Calculated properties

- Bi₂OS₂ (space group No. 12), absolute temperature 300 K: r2SCAN+rVV10 100 × F_cubic/F_harmonic at classical thermal displacements 17, percentage contribution of four-phonon processes to the scattering of heat-carrying phonons 12, coherence contribution to lattice thermal conductivity in percent 8
- ZnSnP₂O₇ (space group No. 2), absolute temperature 300 K: DFT-r2SCAN 100 × F_cubic/F_harmonic at classical thermal displacements 14, percentage contribution of four-phonon processes to the scattering of heat-carrying phonons 27, coherence contribution to lattice thermal conductivity in percent 22
- purple plague (AuAl₂), absolute temperature 300 K: DFT-r2SCAN 100 × F_cubic/F_harmonic at classical thermal displacements 20, percentage contribution of four-phonon processes to the scattering of heat-carrying phonons 17, coherence contribution to lattice thermal conductivity in percent 1
- fergusonite YNbO4 (space group C2/c), at 300 K: DFT-r2SCAN 100 × F_cubic/F_harmonic at classical thermal displacements 14, percentage contribution of four-phonon processes to the scattering of heat-carrying phonons 8, coherence contribution to lattice thermal conductivity in percent 9
- NiRhTaO6 (space group P42nm), at 300 K: r2SCAN+U 100 × F_cubic/F_harmonic at classical thermal displacements 15, percentage contribution of four-phonon processes to the scattering of heat-carrying phonons 9, coherence contribution to lattice thermal conductivity in percent 6
- 3R-WSe2 (space group R3m), at 300 K: r2SCAN+rVV10 100 × F_cubic/F_harmonic at classical thermal displacements 12, percentage contribution of four-phonon processes to the scattering of heat-carrying phonons 2, coherence contribution to lattice thermal conductivity in percent 0.00
- HfSnS4 (space group P2/m), at 600 K: r2SCAN+rVV10 100 × F_cubic/F_harmonic at classical thermal displacements 25, percentage contribution of four-phonon processes to the scattering of heat-carrying phonons 20, coherence contribution to lattice thermal conductivity in percent 9
- Ca2ZrS4 (space group Pbam), at 300 K: DFT-r2SCAN 100 × F_cubic/F_harmonic at classical thermal displacements 19, percentage contribution of four-phonon processes to the scattering of heat-carrying phonons 16, coherence contribution to lattice thermal conductivity in percent 14
- CuMg₂InS₄ (space group No. 121), absolute temperature 300 K: DFT-r2SCAN 100 × F_cubic/F_harmonic at classical thermal displacements 21, percentage contribution of four-phonon processes to the scattering of heat-carrying phonons 16, coherence contribution to lattice thermal conductivity in percent 2
- LiAlTe₂ (space group No. 122), absolute temperature 300 K: r2SCAN+rVV10 100 × F_cubic/F_harmonic at classical thermal displacements 21, percentage contribution of four-phonon processes to the scattering of heat-carrying phonons 15, coherence contribution to lattice thermal conductivity in percent 2
- Mn₄P₆ON₁₂ (space group No. 217), absolute temperature 600 K: DFT-r2SCAN 100 × F_cubic/F_harmonic at classical thermal displacements 16, percentage contribution of four-phonon processes to the scattering of heat-carrying phonons 8, coherence contribution to lattice thermal conductivity in percent 5
- CrVO4-type FeVO₄, absolute temperature 600 K: r2SCAN+U 100 × F_cubic/F_harmonic at classical thermal displacements 21, percentage contribution of four-phonon processes to the scattering of heat-carrying phonons 10, coherence contribution to lattice thermal conductivity in percent 11